Calculated properties

MnCoRuSi [F-43m] by DFT-r2SCAN → unit cell volume (16 atoms) 190.9 Å³
HfNiGe2 [Pmn21] by DFT-PBEsol → unit cell volume (Z = 2) 125.6 Å³, volume per atom 15.70 Å³
Cr3B2 [P4/mbm] by DFT-PBEsol → unit cell volume 86.90 Å³, number of atoms in the cell 10, volume per atom 8.690 Å³
Cs4Cu3AgO4 [Fmm2] by r²SCAN+D3(BJ) → unit cell volume (48 atoms) 1178 Å³
Hf4Al2S [P-1] by DFT-r2SCAN → unit cell volume (Z = 1) 133.8 Å³
CaCu2O2 [I41/amd] by PET-OMAD-S (machine-learned potential) → unit cell volume 255.6 Å³, number of atoms in the cell 20
RuAuP [F-43m] by PET-OMat-S (machine-learned potential) → unit cell volume 188.8 Å³, number of formula units Z 4
Ca4Al3CoO10 [C2] by DFT-r2SCAN → unit cell volume (Z = 2) 411.6 Å³